Hf3Mn2Si3 (Cmcm) / r2SCAN (remark: metallic, and in good metals electrons carry most of the heat) / Pugh's ratio B/G 1.51 / longitudinal sound velocity 5.21 km s⁻¹ / shear wave velocity 3.09 km s⁻¹ / mean sound velocity v_m 3.42 km s⁻¹ / Debye temperature 404 K / minimum lattice thermal conductivity κ_min 1.0 W m⁻¹ K⁻¹
manganese(III) metaphosphate (MnP₃O₉) (Cc, No. 9) / r2SCAN+U / Pugh's ratio B/G 2.06 / longitudinal sound velocity 5.39 km s⁻¹ / shear wave velocity 2.92 km s⁻¹ / mean sound velocity v_m 3.26 km s⁻¹ / Debye temperature 418 K / minimum lattice thermal conductivity κ_min 1.2 W m⁻¹ K⁻¹
ZnInGa₅ (P4/mmm, No. 123) / r2SCAN (remark: metallic, and in good metals electrons carry most of the heat) / Pugh's ratio B/G 6.18 / longitudinal sound velocity 3.16 km s⁻¹ / shear wave velocity 1.15 km s⁻¹ / mean sound velocity v_m 1.31 km s⁻¹ / Debye temperature 145 K / minimum lattice thermal conductivity κ_min 0.42 W m⁻¹ K⁻¹
BaCuS₃ (P2₁, No. 4) / r2SCAN+rVV10 (remark: metallic, and in good metals electrons carry most of the heat) / Pugh's ratio B/G 3.07 / longitudinal sound velocity 4.06 km s⁻¹ / shear wave velocity 1.94 km s⁻¹ / mean sound velocity v_m 2.18 km s⁻¹ / Debye temperature 225 K / minimum lattice thermal conductivity κ_min 0.53 W m⁻¹ K⁻¹
Pb₂CoTeO₆ (P1̄, No. 2) / r2SCAN+U / Pugh's ratio B/G 3.88 / longitudinal sound velocity 4.56 km s⁻¹ / shear wave velocity 2.00 km s⁻¹ / mean sound velocity v_m 2.25 km s⁻¹ / Debye temperature 286 K / minimum lattice thermal conductivity κ_min 0.86 W m⁻¹ K⁻¹
V6MoRu5 (Cmmm) / r2SCAN (remark: metallic, and in good metals electrons carry most of the heat) / Pugh's ratio B/G 2.19 / longitudinal sound velocity 6.59 km s⁻¹ / shear wave velocity 3.51 km s⁻¹ / mean sound velocity v_m 3.92 km s⁻¹ / Debye temperature 490 K / minimum lattice thermal conductivity κ_min 1.3 W m⁻¹ K⁻¹
ordered Hf₀.₅Zr₀.₅In (P4/mmm, No. 123) / r2SCAN (remark: metallic, and in good metals electrons carry most of the heat) / Pugh's ratio B/G 1.81 / longitudinal sound velocity 4.33 km s⁻¹ / shear wave velocity 2.44 km s⁻¹ / mean sound velocity v_m 2.72 km s⁻¹ / Debye temperature 290 K / minimum lattice thermal conductivity κ_min 0.66 W m⁻¹ K⁻¹
ZrVGe (P4/nmm, No. 129) / r2SCAN (remark: metallic, and in good metals electrons carry most of the heat) / Pugh's ratio B/G 1.68 / longitudinal sound velocity 5.94 km s⁻¹ / shear wave velocity 3.43 km s⁻¹ / mean sound velocity v_m 3.80 km s⁻¹ / Debye temperature 440 K / minimum lattice thermal conductivity κ_min 1.1 W m⁻¹ K⁻¹
ZnFe₄F₁₂ (C2/m, No. 12) / r2SCAN+U / Pugh's ratio B/G 1.75 / longitudinal sound velocity 5.57 km s⁻¹ / shear wave velocity 3.17 km s⁻¹ / mean sound velocity v_m 3.52 km s⁻¹ / Debye temperature 444 K / minimum lattice thermal conductivity κ_min 1.2 W m⁻¹ K⁻¹
Mg₂Hg (Pnma, No. 62) / r2SCAN (remark: metallic, and in good metals electrons carry most of the heat) / Pugh's ratio B/G 2.52 / longitudinal sound velocity 3.46 km s⁻¹ / shear wave velocity 1.76 km s⁻¹ / mean sound velocity v_m 1.98 km s⁻¹ / Debye temperature 214 K / minimum lattice thermal conductivity κ_min 0.51 W m⁻¹ K⁻¹
Ba₂Rh₃IrGe₄ (P4̄m2, No. 115) / r2SCAN (remark: metallic, and in good metals electrons carry most of the heat) / Pugh's ratio B/G 1.60 / longitudinal sound velocity 4.02 km s⁻¹ / shear wave velocity 2.34 km s⁻¹ / mean sound velocity v_m 2.60 km s⁻¹ / Debye temperature 279 K / minimum lattice thermal conductivity κ_min 0.63 W m⁻¹ K⁻¹
Nb6PdPt (Pm-3) / r2SCAN (remark: metallic, and in good metals electrons carry most of the heat) / Pugh's ratio B/G 2.44 / longitudinal sound velocity 5.56 km s⁻¹ / shear wave velocity 2.86 km s⁻¹ / mean sound velocity v_m 3.21 km s⁻¹ / Debye temperature 369 K / minimum lattice thermal conductivity κ_min 0.94 W m⁻¹ K⁻¹
BaY2S4 (Pnma) / r2SCAN+rVV10 / Pugh's ratio B/G 1.86 / longitudinal sound velocity 5.23 km s⁻¹ / shear wave velocity 2.93 km s⁻¹ / mean sound velocity v_m 3.26 km s⁻¹ / Debye temperature 330 K / minimum lattice thermal conductivity κ_min 0.71 W m⁻¹ K⁻¹
CuAg₄Ga₂ (Cmmm, No. 65) / r2SCAN (remark: metallic, and in good metals electrons carry most of the heat) / Pugh's ratio B/G 3.20 / longitudinal sound velocity 3.89 km s⁻¹ / shear wave velocity 1.83 km s⁻¹ / mean sound velocity v_m 2.06 km s⁻¹ / Debye temperature 239 K / minimum lattice thermal conductivity κ_min 0.64 W m⁻¹ K⁻¹
La₄Mn₆O₁₉ (I23, No. 197) / r2SCAN+U (remark: metallic, and in good metals electrons carry most of the heat) / Pugh's ratio B/G 1.98 / longitudinal sound velocity 6.56 km s⁻¹ / shear wave velocity 3.60 km s⁻¹ / mean sound velocity v_m 4.02 km s⁻¹ / Debye temperature 527 K / minimum lattice thermal conductivity κ_min 1.5 W m⁻¹ K⁻¹
YAuZn (P-62m) / r2SCAN (remark: metallic, and in good metals electrons carry most of the heat) / Pugh's ratio B/G 3.20 / longitudinal sound velocity 3.77 km s⁻¹ / shear wave velocity 1.77 km s⁻¹ / mean sound velocity v_m 1.99 km s⁻¹ / Debye temperature 217 K / minimum lattice thermal conductivity κ_min 0.54 W m⁻¹ K⁻¹